First-principles data

We ran HSE06+D3(BJ) on NbSnS2Se2 (space group P-1, #2) and found that its theoretical band gap is 0.00 eV.
We ran LDA on a freestanding sheet of Mo3S3SeTe2 (space group Cm, #8) (1 layer) and found that its theoretical band gap is 1.42 eV.
When Ge2Sb4SeTe7 (space group Pm) is calculated with evGW@r2SCAN (remark: doubtful), the theoretical band gap is 0.41 eV.
We ran r2SCAN+rVV10 on Pb5Po2S3 (space group R-3m, #166) and found that its theoretical band gap is 0.10 eV.
When LaAg2GaAl (space group P4/nmm, #129) is calculated with r²SCAN, the theoretical band gap is 0.00 eV.
When rock-salt GaN (space group Fm-3m) is calculated with HSE06, the theoretical band gap is 1.90 eV. As measured, GaN (P63mc) has a band gap of 3.4 eV (bulk).
We ran HSE06 on SrPt4In (space group F-43m) and found that its theoretical band gap is 0.00 eV.
When ScSiO (space group R-3m) is calculated with HSE06, the theoretical band gap is 0.79 eV.
We ran HSE06 on ordered SrCaMgSb0.5As0.5P (space group Cm, #8) and found that its theoretical band gap is 1.53 eV.
We ran r²SCAN on La6PdCu (space group I4/mmm, #139) and found that its theoretical band gap is 0.00 eV.
We ran HSE06 on the Ta3Mo4Cr(110) surface (space group P4/mmm, #123) (6.7 Å film) and found that its theoretical band gap is 0.00 eV.
We ran HSE06 on La2NpN4 (space group Pbam, #55) and found that its theoretical band gap is 2.06 eV.